First-principles data

Formula	Space group	Case	Functional	Remark	Result	observed
LaMg₂Au₄Al	No. 166	-	DFT (r2SCAN)	-	lightness (L*) 84; a* 3; CIELAB b* -5; metric chroma C*_ab 6	-
Rb₂PdF₂Br₂	No. 25	-	DFT (LDA)	doubtful	average ε_∞ 2.942; long-wavelength index of refraction (isotropic average) 1.715	-
FeGeAsO	No. 129	-	r2SCAN + spin-orbit coupling	-	magnetic anisotropy energy density -2.70 MJ/m³; MCA energy -1.3 meV per magnetic atom	-
I-42m copper cadmium tin sulfide (001) covered by P-43m copper niobium sulfide (100)	-	-	r2SCAN+rVV10 with HSE06 band edges	-	band offset VBM(Cu₃NbS₄) − VBM(Cu₂CdSnS₄) -0.618 eV; band offset CBM(Cu₃NbS₄) − CBM(Cu₂CdSnS₄) 0.890 eV	-
MoPt6Cu	P4/mmm	-	DFT (r2SCAN)	-	4d-projected electron count per Mo site in the occupied bands 5.1; occupied Mo 4d band center relative to the Fermi level -3.75 eV; 5d-projected electron count per Pt site in the occupied bands 8.9; occupied Pt 5d band center relative to the Fermi level -3.80 eV; 3d-projected electron count per Cu site in the occupied bands 9.8; occupied Cu 3d band center relative to the Fermi level -2.13 eV	-
K₂Au(IO₃)₅	No. 36	-	r2SCAN shifted to the HSE06 gap	-	photon energy at which the direct absorption coefficient reaches 1 μm⁻¹ 3.44 eV; calculated absorption threshold measured from the band-gap energy 0.10 eV; photon energy at which the direct absorption coefficient reaches 10 μm⁻¹ 3.49 eV; α at 589 nm (direct transitions only) 0.00 per μm; ideal solar cell efficiency for a 0.5 μm thick absorber with direct absorption only 1.5 %	-
Pnma dinickel silicide (001) deposited on Pna2₁ cadmium diphosphide (100)	-	-	r2SCAN+rVV10	-	smallest cross-interface atomic separation 2.17 Å; dipole potential step across the interface 0.528 eV	-
Zr₅Ru₄Al	No. 123	-	DFT (r2SCAN)	-	V_zz at the Al nucleus -0.60 ×10²¹ V/m²; electric field gradient asymmetry η at the aluminum nucleus 0.00; Al quadrupolar coupling constant C_Q (absolute value) 2.14 MHz; highest nuclear quadrupole resonance frequency of aluminum 0.641 MHz	-
Sr₃In₄Pb	No. 63	(100) surface, top layer Sr₃In₄Pb, then Sr₃In₄Pb	DFT (r2SCAN)	-	electron work function 3.49 eV	-
amorphous SiC₀.₅₆₂ (ρ = 2.618 g/cm³)	-	-	r2SCAN+rVV10	a learned potential made the glass; this method failed its lab check; its conductivities tend to be low	Allen–Feldman thermal conductivity κ_AF at T = 600 K 1.07 W/(m K)	-
Li₄I₃Br	No. 31	-	r2SCAN+rVV10	-	5p-projected electron count per I site in the occupied bands 5.7; centroid of the occupied I 5p PDOS (E_VBM = 0) -0.86 eV; 4p-projected electron count per Br site in the occupied bands 5.7; centroid of the occupied Br 4p PDOS (E_VBM = 0) -1.83 eV	-
W₂MoMn₃B₄	No. 38	-	DFT (r2SCAN)	-	fractional change in magnetic moment per fractional change in volume 2.01; bulk modulus B 263 GPa	-
baddeleyite (ZrO₂)	-	defect pair of Ge on the Zr site and Cl on the O site	hybrid DFT (HSE06)	Cl_O–Ge_Zr(+5) may not be converged; the host may rearrange around Cl_O–Ge_Zr(+5); shallow levels aren't counted	highest thermodynamically stable charge state 5 e	-
TaAl₅	No. 182	-	DFT (r2SCAN)	-	Fermi-level DOS including spin-orbit effects 0.53 per eV per atom; binding energy per atom relative to free atoms (SOC included) 4.43 eV/atom	-
SbAsS₃	No. 62	-	hybrid DFT (HSE06)	-	calculated energy gap 1.33 eV	SbAsS3 (amorphous): optical gap = 1.93 eV (film, 298 K, indirect allowed Tauc fit, as-prepared, optical transmission)
Y2Mn2Ge2C	C2/m	-	DFT (r2SCAN)	-	mean Bader effective charge Q_B of Y 1.74 e; mean Bader effective charge Q_B of Mn 0.46 e; mean Bader effective charge Q_B of Ge -1.28 e; mean Bader effective charge Q_B of C -1.84 e	-
Rb₆PaO₆	No. 148	-	DFT (r2SCAN)	-	nearest-neighbour Pa–O distance 2.18 Å; nearest-neighbour Rb–O distance 2.74 Å	-
α-quartz SiO2	P3221	Zr on Si's site next to interstitial Cu	DFT (r2SCAN)	-	E(+2/+1) - E_VBM 0.65 eV	-
monoclinic HfO2	P21/c	Ba on Hf's site next to In on Hf's site	PBE0	the host may rearrange around Ba_Hf–In_Hf(-1)	metastable E(-1/-2) - E_VBM 2.48 eV	-
Ir(111) on LaInO3(100) (orthorhombic perovskite structure)	-	-	r2SCAN+rVV10	-	interfacial separation 2.04 Å	-
Y2AgCuO4	P-6m2	holes	HSE06 + spin-orbit coupling	-	maximum S²σ/τ at room temperature 14 ×10¹⁰ W/(m K² s); maximum S²σ/τ at 600 K 33 ×10¹⁰ W/(m K² s); maximum S²σ/τ at 900 K 47 ×10¹⁰ W/(m K² s)	-
Tl₂HgI₂Br₂	No. 40	-	r2SCAN+rVV10	-	centroid of the occupied I 5p PDOS (E_VBM = 0) -1.47 eV; 4p-projected electron count per Br site in the occupied bands 5.5; centroid of the occupied Br 4p PDOS (E_VBM = 0) -1.84 eV	-
Ca₃Ni₄Sn₂	No. 12	-	DFT (r2SCAN)	-	average Bader volume per Ca atom 14.7 Å³; average Bader volume per Ni atom 20.3 Å³; average Bader volume per Sn atom 28.7 Å³	-
CoPt3Al4	R3	-	PBEsol+SOC	doubtful: it includes the strain energy of another functional's geometry	energy relative to the composition-weighted average of PtAl and CoAl in their P213 forms 21.39 meV per atom	-